{"compound": "rhombohedral B2PSb", "space_group": "R3m, no. 160", "method": "DFT-PBEsol", "unit cell volume (hexagonal axes, 12 atoms) [Å³]": 176.0}
{"compound": "orthorhombic CaBiO2I", "space_group": "Cmcm, no. 63", "method": "DFT-PBEsol", "unit cell volume [Å³]": 420.7, "number of formula units Z": 4}
{"compound": "monoclinic Nb4VCrC2N4", "space_group": "Cm, no. 8", "method": "DFT-PBEsol", "unit cell volume [Å³]": 241.0, "number of atoms in the cell": 24, "volume per atom [Å³]": 10.04}
{"compound": "monoclinic NiPdO3", "space_group": "P21/c, no. 14", "method": "r2SCAN+U", "unit cell volume (20 atoms) [Å³]": 198.4}
{"compound": "TlSbS3", "space_group": "Cmc21", "method": "vdW-DF3-opt2", "unit cell volume [Å³]": 485.1, "number of atoms in the cell": 20, "volume per atom [Å³]": 24.25}
{"compound": "orthorhombic Sc2Sb2Se3Te3", "space_group": "Imm2, no. 44", "method": "DFT-PBEsol", "unit cell volume [Å³]": 527.6, "number of formula units Z": 2}
{"compound": "Ra2SeBr2", "space_group": "Pnma", "method": "r2SCAN+rVV10", "unit cell volume (20 atoms) [Å³]": 761.2}
{"compound": "cubic selenium", "space_group": "Pm-3m, no. 221", "method": "PBE+SOC", "unit cell volume (1 atom) [Å³]": 23.76}
{"compound": "Ag2GeSiS4", "space_group": "Fmm2", "method": "DFT-PBEsol", "unit cell volume (32 atoms) [Å³]": 663.3}
{"compound": "orthorhombic Ta4V2MnCo5", "space_group": "Amm2, no. 38", "method": "SevenNet-0 (machine-learned potential)", "unit cell volume (24 atoms) [Å³]": 321.5}
{"compound": "cubic LiFeF3", "space_group": "P213, no. 198", "method": "MACE-MPA-0 (machine-learned potential)", "unit cell volume (20 atoms) [Å³]": 229.3, "volume per atom [Å³]": 11.47}
{"compound": "trigonal Ti3MoAl2N2", "space_group": "P3m1, no. 156", "method": "DFT-r2SCAN", "unit cell volume (8 atoms) [Å³]": 104.1}
{"compound": "Y6Sc2CN", "space_group": "P4/mmm", "method": "OFR2", "unit cell volume [Å³]": 239.4, "number of formula units Z": 1, "volume per atom [Å³]": 23.94}
{"compound": "hexagonal SiGe", "space_group": "P-6m2, no. 187", "method": "rSCAN", "unit cell volume [Å³]": 85.56, "number of atoms in the cell": 4}
{"compound": "tetragonal CoPb", "space_group": "P4/nmm, no. 129", "method": "DFT-r2SCAN", "unit cell volume [Å³]": 420.0, "number of formula units Z": 10, "volume per atom [Å³]": 21.00}
{"compound": "monoclinic SrCaY2Au4Zn4", "space_group": "C2/m, no. 12", "method": "HISS", "unit cell volume [Å³]": 544.8, "number of atoms in the cell": 24}